Calculated properties

Q: What does PBEsol+DMFT at 600 K give for SrCa3MnO5 (P2_1/m) (double counting: following, kelvin: 600)?
A: The magnetic-ion PDOS normalized to the total DOS at the poorer DMFT gap edge (0 when the gap is absent or determined by a wide band) is 2 %.

Task: estimate the r2SCAN result for Pb2BeTeO6 (Fm-3m).
Answer: ion-clamped dielectric constant 5.52, lowest optical phonon frequency ω_opt(Γ) -250 1/cm and highest zone-centre phonon wavenumber with the longitudinal-optical (LO) correction 714 1/cm

Q: What does PBEsol give for Li2O (Fm-3m) (-1% biaxial strain in the (001) plane)?
A: The hole eff. mass (directional harmonic avg.) is 1.326 m0, the total energy per atom referenced to zero strain is 1.136 meV per atom and the average in-plane stress (σ_xx + σ_yy)/2 (tensile > 0) is -2.307 GPa.

Task: estimate the r²SCAN+U result for Y3CrO6 (R-3).
Answer: volume 13.4 Å³/atom

Q: What does PBEsol give for HfZr2NbN4 (I-4m2)?
A: The lowest optical phonon frequency at Γ (imaginary shown as negative) is 144.7 1/cm, the ρ_ab (phonon-limited, 300 K) is 25.05 μΩ-cm, the phonon-limited resistivity along the c axis at 300 K is 27.12 μΩ-cm, the electron-phonon coupling strength λ is 1.368 and the conduction-electron mean free path at 300 K is 2.886 nm.

Q: What does PBE give for Li2MgGeS4 (Pmn2_1)?
A: The mass per unit volume is 2.34 g/cm³, the decomposition energy (negative if stable) is -15 meV per atom and the E_coh per atom is 3.64 eV per atom.

Task: estimate the r²SCAN+U result for Ba6Cr5SiO16 (R3) (remark: the magnetic order is undecided).
Answer: maximum local moment m_max 2.39 μB, net magnetization 0.00 T and E(lowest non-FM order) − E(FM) -97 meV per magnetic atom

Task: estimate the r²SCAN+rVV10 result for TlWF7 (R3).
Answer: calculated minimum direct band gap 3.58 eV